Calculated properties

According to GGA-PBEsol, Sc2InN3 (P4/mmm) has a cell volume V of 139.8 Å³, a number of formula units Z of 2 and a volume per atom of 11.65 Å³.

According to r²SCAN, CuLiSe (Pnma) has a conventional cell volume (12 atoms) of 231.8 Å³.

At the r²SCAN level, Co₃Cs₂S₄ (Ibam) shows a volume of the unit cell of 884.2 Å³, a number of atoms in the cell of 36 and a volume per atom of 24.56 Å³.

At the SevenNet-0+D3(BJ) (machine-learned potential) level, calcium zirconate (R3c) shows a cell volume V (hexagonal axes) of 402.4 Å³, a number of atoms in the cell of 30 and a volume per atom of 13.41 Å³.

At the r²SCAN level, NaClF2 (R-3m) shows a cell volume (hexagonal axes, Z = 3) of 201.2 Å³.

At the GGA-PBEsol level, vanadyl molybdate (Cm) shows a conventional cell volume of 165.3 Å³, a number of atoms in the cell of 14 and a volume per atom of 11.81 Å³.

At the PET-OMAD-S (machine-learned potential) level, beta-NaFeO2-type zinc germanium nitride shows a unit cell volume (16 atoms) of 181.1 Å³.

According to CHGNet 0.3.0 (machine-learned potential), Al₄Ti (Immm) has a cell volume of 161.3 Å³, a number of formula units Z of 2 and a volume per atom of 16.13 Å³.

At the r²SCAN level, calcium iridate (Pnma) shows a conventional cell volume (Z = 4) of 228.4 Å³.

According to PET-OMAD-S (machine-learned potential), AlGaIn₂N₄ (I4̄) has a volume of the conventional unit cell of 208.1 Å³ and a number of formula units Z of 2.

At the MACE-MPA-0 (machine-learned potential) level, K4OBr2 (I4/mmm) shows a cell volume V (14 atoms) of 451.4 Å³.

At the r²SCAN+U level, CoNiF₆ (P2₁/c) shows a volume of the conventional unit cell of 180.2 Å³ and a number of formula units Z of 2.